{"compound": "LiSr2Si3", "space_group": "Fddd, orthorhombic", "system": "valence-band holes", "method": "r²SCAN+SOC", "remark": "The undoped crystal's own electrons and holes change the coefficient by 10 μV/K or more up to 10²⁰ per cm³ at 300 K, up to 10²⁰ at 600 K and up to 10²¹ at 900 K, and the second set's often at heavier doping and lower temperature too. Those values, of which some even have their sign reversed, hang on the gap, and on giving electrons and holes the same relaxation time. r2SCAN usually makes a gap too narrow. HSE06 gives these bands no gap", "thermopower at 300 K for a doping level of 1e+18 cm⁻³ [μV/K]": 25, "thermopower at 300 K for a doping level of 1e+19 cm⁻³ [μV/K]": 45, "thermopower at 300 K for a doping level of 1e+20 cm⁻³ [μV/K]": 129, "thermopower at 300 K for a doping level of 1e+21 cm⁻³ [μV/K]": 45}
{"compound": "Nb2S9", "space_group": "P-1", "system": "electrons", "method": "r²SCAN+SOC", "remark": "The undoped crystal's own electrons and holes change the coefficient by 10 μV/K or more up to 10¹⁸ per cm³ at 900 K, and the second set's often at heavier doping and lower temperature too. Those values hang on the gap, and on giving electrons and holes the same relaxation time. r2SCAN usually makes a gap too narrow. HSE06 gives these bands a gap of 2.04 eV", "thermopower at 300 K for a doping level of 1e+18 cm⁻³ [μV/K]": -635, "thermopower at 300 K for a doping level of 1e+19 cm⁻³ [μV/K]": -437, "thermopower at 300 K for a doping level of 1e+20 cm⁻³ [μV/K]": -243, "thermopower at 300 K for a doping level of 1e+21 cm⁻³ [μV/K]": -75}
{"compound": "Ba(ClO4)2·3H2O", "space_group": "P63/m, hexagonal", "system": "negative charge carriers (e⁻)", "method": "r²SCAN+SOC", "thermopower at 300 K for a doping level of 1e+18 cm⁻³ [μV/K]": -416, "thermopower at 300 K for a doping level of 1e+19 cm⁻³ [μV/K]": -224, "thermopower at 300 K for a doping level of 1e+20 cm⁻³ [μV/K]": -73}
{"compound": "Rb2GeSi3O9", "space_group": "P63/m, hexagonal", "system": "valence-band holes", "method": "HSE06+SOC", "thermopower at 300 K for a doping level of 1e+18 cm⁻³ [μV/K]": 695, "thermopower at 300 K for a doping level of 1e+19 cm⁻³ [μV/K]": 497, "thermopower at 300 K for a doping level of 1e+20 cm⁻³ [μV/K]": 300, "thermopower at 300 K for a doping level of 1e+21 cm⁻³ [μV/K]": 120}
{"compound": "Cu3GaAl2Se6", "space_group": "C2, monoclinic", "system": "valence-band holes", "method": "r²SCAN+SOC", "remark": "The undoped crystal's own electrons and holes change the coefficient by 10 μV/K or more up to 10¹⁸ per cm³ at 900 K, and the second set's often at heavier doping and lower temperature too. Those values hang on the gap, and on giving electrons and holes the same relaxation time. r2SCAN usually makes a gap too narrow. HSE06 gives these bands a gap of 1.87 eV", "thermopower at 300 K for a doping level of 1e+18 cm⁻³ [μV/K]": 498, "thermopower at 300 K for a doping level of 1e+19 cm⁻³ [μV/K]": 310, "thermopower at 300 K for a doping level of 1e+20 cm⁻³ [μV/K]": 164, "thermopower at 300 K for a doping level of 1e+21 cm⁻³ [μV/K]": 68}
{"compound": "BaAsS3", "space_group": "P21/c, monoclinic", "system": "valence-band holes", "method": "r²SCAN+SOC", "thermopower at 300 K for a doping level of 1e+18 cm⁻³ [μV/K]": 684, "thermopower at 300 K for a doping level of 1e+19 cm⁻³ [μV/K]": 487, "thermopower at 300 K for a doping level of 1e+20 cm⁻³ [μV/K]": 293, "thermopower at 300 K for a doping level of 1e+21 cm⁻³ [μV/K]": 120}
{"compound": "ZrTiSe4", "space_group": "P2/m, monoclinic", "system": "valence-band holes", "method": "r²SCAN+SOC", "remark": "The undoped crystal's own electrons and holes change the coefficient by 10 μV/K or more up to 10¹⁹ per cm³ at 300 K, up to 10²⁰ at 600 K and up to 10²⁰ at 900 K, and the second set's often at heavier doping and lower temperature too. Those values hang on the overlap, and on giving electrons and holes the same relaxation time. r2SCAN can close a real gap. HSE06 gives these bands a gap of 0.23 eV", "thermopower at 300 K for a doping level of 1e+18 cm⁻³ [μV/K]": 21, "thermopower at 300 K for a doping level of 1e+19 cm⁻³ [μV/K]": 33, "thermopower at 300 K for a doping level of 1e+20 cm⁻³ [μV/K]": 79, "thermopower at 300 K for a doping level of 1e+21 cm⁻³ [μV/K]": 27}
{"compound": "Rb2AgPS4", "space_group": "P-1, triclinic", "system": "negative charge carriers (e⁻)", "method": "HSE06+SOC", "thermopower at 300 K for a doping level of 1e+18 cm⁻³ [μV/K]": -533, "thermopower at 300 K for a doping level of 1e+19 cm⁻³ [μV/K]": -340, "thermopower at 300 K for a doping level of 1e+20 cm⁻³ [μV/K]": -173, "thermopower at 300 K for a doping level of 1e+21 cm⁻³ [μV/K]": -44}
{"compound": "LaScS3", "space_group": "Pnma, orthorhombic", "system": "negative charge carriers (e⁻)", "method": "r²SCAN+SOC", "thermopower at 300 K for a doping level of 1e+18 cm⁻³ [μV/K]": -564, "thermopower at 300 K for a doping level of 1e+19 cm⁻³ [μV/K]": -371, "thermopower at 300 K for a doping level of 1e+20 cm⁻³ [μV/K]": -210, "thermopower at 300 K for a doping level of 1e+21 cm⁻³ [μV/K]": -93}
{"compound": "Ti7Sn3O20", "space_group": "Cmmm, orthorhombic", "system": "valence-band holes", "method": "r²SCAN+SOC", "thermopower at 300 K for a doping level of 1e+18 cm⁻³ [μV/K]": 563, "thermopower at 300 K for a doping level of 1e+19 cm⁻³ [μV/K]": 366, "thermopower at 300 K for a doping level of 1e+20 cm⁻³ [μV/K]": 178, "thermopower at 300 K for a doping level of 1e+21 cm⁻³ [μV/K]": 57}
{"compound": "ScNbS4", "space_group": "C2/m, monoclinic", "system": "negative charge carriers (e⁻)", "method": "r²SCAN+SOC", "remark": "The undoped crystal's own electrons and holes change the coefficient by 10 μV/K or more up to 10¹⁹ per cm³ at 300 K, up to 10²⁰ at 600 K and up to 10²⁰ at 900 K, and the second set's often at heavier doping and lower temperature too. Those values hang on the gap, and on giving electrons and holes the same relaxation time. r2SCAN usually makes a gap too narrow. HSE06 gives these bands a gap of 0.32 eV", "thermopower at 300 K for a doping level of 1e+18 cm⁻³ [μV/K]": -28, "thermopower at 300 K for a doping level of 1e+19 cm⁻³ [μV/K]": -61, "thermopower at 300 K for a doping level of 1e+20 cm⁻³ [μV/K]": -118, "thermopower at 300 K for a doping level of 1e+21 cm⁻³ [μV/K]": -41}
{"compound": "Sr2SnSe3", "space_group": "Immm, orthorhombic", "system": "negative charge carriers (e⁻)", "method": "r²SCAN+SOC", "thermopower at 300 K for a doping level of 1e+18 cm⁻³ [μV/K]": -503, "thermopower at 300 K for a doping level of 1e+19 cm⁻³ [μV/K]": -307, "thermopower at 300 K for a doping level of 1e+20 cm⁻³ [μV/K]": -126, "thermopower at 300 K for a doping level of 1e+21 cm⁻³ [μV/K]": -34}
{"compound": "BiAlO3", "space_group": "R3m, rhombohedral", "system": "negative charge carriers (e⁻)", "method": "HSE06+SOC", "thermopower at 300 K for a doping level of 1e+18 cm⁻³ [μV/K]": -472, "thermopower at 300 K for a doping level of 1e+19 cm⁻³ [μV/K]": -275, "thermopower at 300 K for a doping level of 1e+20 cm⁻³ [μV/K]": -103, "thermopower at 300 K for a doping level of 1e+21 cm⁻³ [μV/K]": -25}
{"compound": "titanite (CaTiSiO5)", "space_group": "C2/c, monoclinic", "system": "negative charge carriers (e⁻)", "method": "r²SCAN+SOC", "thermopower at 300 K for a doping level of 1e+18 cm⁻³ [μV/K]": -663, "thermopower at 300 K for a doping level of 1e+19 cm⁻³ [μV/K]": -466, "thermopower at 300 K for a doping level of 1e+20 cm⁻³ [μV/K]": -277, "thermopower at 300 K for a doping level of 1e+21 cm⁻³ [μV/K]": -130}